## Al2Si2O9H4 [Cc, No. 9]
r2SCAN+rVV10 results
average net Bader charge per Al atom: 2.60 e
average net Bader charge per H atom: 0.61 e
average net Bader charge per Si atom: 3.34 e
average net Bader charge per O atom: -1.59 e

## RuMn2As [F-43m, No. 216]
DFT-r2SCAN results
volume: 13.8 A^3/atom

## BaNb2O11P2 [R-3m, No. 166]
DFT-r2SCAN results
ΔEf: -2.85 eV per atom

## YInB2O6 [R-3, No. 148], (0001) surface, terminated by half a layer of In, with BO3 beneath
DFT-r2SCAN results
displacement of surface indium atoms away from the middle of the slab: -1.27 angstrom

## VNbBa2C2N2 [Pmma, No. 51]
DFT-r2SCAN results
volume: 16.5 A^3/atom

## triclinic thallium antimony sulfide
r2SCAN+rVV10 results
single-crystal elastic constant C24: 2.4 GPa
single-crystal elastic constant C25: -1.4 GPa
single-crystal elastic constant C26: 2.3 GPa
single-crystal elastic constant C34: -10.8 GPa
single-crystal elastic constant C35: -0.1 GPa
single-crystal elastic constant C36: -1.3 GPa

## RhSr3O6 [R-3, No. 148]
DFT-r2SCAN results
bulk/shear modulus ratio: 2.94
P-wave velocity VP: 5.41 km s⁻¹
transverse sound velocity: 2.62 km s⁻¹
mean sound velocity vm: 2.94 km s⁻¹
θ_Debye: 349 K
κ_min: 0.94 W/mK

## AuNO2F6 [P2/m, No. 10], at 1 GPa
PBEsol+D3(BJ) results
volume: 12.1 A^3/atom

## InAl2P2Sb [P3m1]
OFR2 results
volume: 24.5 A^3/atom

## InAl2NAs2 [P3m1], -1.5% biaxial strain in the (0001) plane
DFT-r2SCAN results
lowest optical phonon frequency at Γ (imaginary shown as negative): 57.84 1/cm

## Ni3Pt4B2 [C2/m]
DFT-r2SCAN results
average Bader volume per Ni atom: 9.4 Å3
average Bader volume per Pt atom: 16.5 Å3
average Bader volume per B atom: 6.2 Å3

## Ag5Zr [C2/m, No. 12]
DFT-r2SCAN results
ΔEf: 0.01 eV per atom

## RuTi2Sr2N5 [Immm, No. 71]
DFT-r2SCAN results
remark: the magnetic order is undecided
maximum local moment m_max: 0.22 μ_B
magnetization: 0.00 T
unsigned degree of spin polarisation at EF: 0.00 %
ferromagnetic stabilization energy relative to the lowest competing magnetic order: -2 meV per magnetic atom

## NpCrK2Se4 [P2/m, No. 10]
r2SCAN+rVV10 results
average Bader volume per K atom: 21.3 Å3
average Bader volume per Cr atom: 12.2 Å3
average Bader volume per Np atom: 21.3 Å3
average Bader volume per Se atom: 34.7 Å3

## Sr6NiPt [P-31c]
DFT-r2SCAN results
electric field gradient Vzz at Sr: -5.95 ×10²¹ V/m²
magnitude of the Sr quadrupole coupling constant: 43.9 MHz
highest zero-field quadrupole resonance frequency of the Sr nuclei: 7.29 MHz
(Vxx − Vyy)/Vzz at the Ni site: 0.00

## CsMg3CdBi3 [Pmm2]
DFT-r2SCAN results
crystallographic density Dx: 5.784 g cm⁻³
avg. NN distance rNN: 3.076 angstrom
cell parameter a: 4.805 angstrom
unit cell dimension b: 4.823 angstrom
unit-cell edge length c: 11.71 angstrom
average distance from the Bi site to the atoms in its nearest-neighbour shell: 2.984 angstrom

## Bi3SbAs2 [P3m1, No. 156]
DFT-r2SCAN results
volume: 30.5 A^3/atom

## AlMnY [Imma, No. 74]
DFT-r2SCAN results
electric field gradient Vzz at Al: 1.31 ×10²¹ V/m²
(Vxx − Vyy)/Vzz at the Al site: 0.22
magnitude of the Al quadrupole coupling constant: 4.64 MHz
highest zero-field quadrupole resonance frequency of the Al nuclei: 1.38 MHz

## GaAg2BS4 [I-4, No. 82]
DFT-r2SCAN results
hole effective mass in the ab plane: 0.84 m_e
mh* (∥ c): 2.0 m_e

## Zn2SrGe2 [P4/nmm, No. 129]
DFT-r2SCAN results
average net Bader charge per Sr atom: 1.39 e
average net Bader charge per Zn atom: 0.08 e
average net Bader charge per Ge atom: -0.77 e

## TcP3 [Pnma, No. 62]
G₀W₀@r2SCAN results
onset of fast impact ionization (II) by conduction electrons in one-shot GW: 3.57 eV
calculated G0W0 band gap used for the impact ionization rates: 0.59 eV
onset of fast hole impact ionization (II) in one-shot GW: 3.3 eV
one-shot GW lifetime of electrons 15 eV above the bottom of the conduction band: 0.53 fs

## SnO5Se [C2/c, No. 15]
r2SCAN+rVV10 results
electron effective mass: 0.46 m_e

## SnIn4Se8 [R3m, No. 160]
PET-OMAD-S (machine-learned potential) results
Voigt–Reuss–Hill shear modulus: 9.50 GPa
polycrystalline Young's modulus (Hill): 26.54 GPa
C11: 68.23 GPa
C12: 32.86 GPa
C13: 26.23 GPa
C33: 77.26 GPa

## ScAgAl [Amm2]
DFT (LDA) results
DOS near EF (about ±0.4 eV): 0.700 states/eV per atom